| Crystal | Space group | Functional | Remark | Result |
|---|---|---|---|---|
| TiNbC2 | R-3m | r2SCAN | - | total spin moment 0.00 μB/formula unit |
| CaPbSb2Br4 | P3m1 | r2SCAN+rVV10 | - | magnetic moment per formula unit 0.00 μB |
| CrNi2PtN | P4/mmm | rev-vdW-DF2 | another spin order may be lower | M_tot 2.34 μB per formula unit |
| ScMg3TiSb4 | C2 | r2SCAN+rVV10 | - | magnetic moment 0.00 μB/formula unit |
| Bi2Cr5O18 | P1 | r2SCAN+rVV10 | - | total magnetic moment 0.00 μB per formula unit |
| TiCo4Ge3 | I4/mmm | PBEsol | another spin order may be lower | net moment per formula unit 2.70 μB |
| Ta5VW4 | P4/mmm | r2SCAN | - | net magnetic moment 0.00 μB/formula unit |
| Mn2FeSi | Pmmm | PBEsol | doubtful; other calculations of this phase find no net moment | net magnetic moment 2.03 μB per formula unit |
| In2Sb2S | R-3m | rev-vdW-DF2 | - | magnetic moment per formula unit 0.00 μB |
| BaCrPO6 | P312 | PBE0 | another spin order may be lower | magnetic moment 1.00 μB/formula unit |
| LaBiAl2O6 | Pc | r2SCAN | - | total magnetic moment 0.00 μB/formula unit |
| Zn8PdSc15O32 | C2/m | HSE06 | the magnetic order is undecided | net moment per formula unit 1.00 μB |
| SrMnTeO6 | P312 | HSE06 | other calculations of this phase find no net moment | net moment per formula unit 3.00 μB |
| AgBi2Te4 | R-3m | r2SCAN+rVV10 | - | total magnetic moment per formula unit 0.00 μ_B |
| HfSb2O6 | P3 | r2SCAN+D4 | - | total magnetic moment 0.00 μB per formula unit |
| KAgS | P6_3/mmc | r2SCAN | - | magnetic moment 0.00 μB per formula unit |
| Mn3CuO4 | R-3m | PBEsol | another spin order may be lower | net magnetic moment 13.21 μB/formula unit |
| MnP-type iridium monosilicide | - | optB88-vdW | - | total magnetic moment 0.00 μB/formula unit |
| CuCrS2 | R-3m | r2SCAN | - | magnetic moment 0.00 μB/formula unit |
| MgSn(BO3)2 | R-3 | HSE06+D3 | - | total spin moment 0.00 μB per formula unit |
| Mn4CrS5 | Cmc2_1 | r2SCAN+rVV10 | - | magnetic moment per formula unit 0.00 μB |
| Mg4InSbTe4 | C2221 | HSE06 | - | magnetic moment 0.00 μB/formula unit |
| Ba2LaRuO6 | P-1 | PBEsol | another spin order may be lower | total spin moment per formula unit 3.0 μB |
| CoNi2OsIr2Pt4 | P4mm | r2SCAN | the magnetic order is undecided | magnetic moment 0.00 μB per formula unit |
| Tl2SnSb2Se6 | P-3 | r2SCAN+rVV10 | - | magnetic moment 0.00 μB/formula unit |
| As2Te | P-3m1 | r2SCAN+D4 | - | total magnetic moment 0.00 μB per formula unit |
| AgMo3O10 | P2/c | r2SCAN+U | - | magnetic moment 0.00 μB/formula unit |
| CoOs3Al5 | Cmcm | r2SCAN | - | magnetic moment per formula unit 0.00 μB |
| RbLi3F4 | I-42m | r2SCANh | - | magnetic moment 0.00 μB per formula unit |
| Mn4SiSe2 | I4/mmm | r2SCAN | - | total magnetic moment per formula unit 0.00 μ_B |
| Mn5As4 | Cmc2_1 | r2SCAN | - | magnetic moment 3.68 μB/formula unit |
| CsCuMoS4 | I-4 | r2SCAN | - | magnetic moment 0.00 μB per formula unit |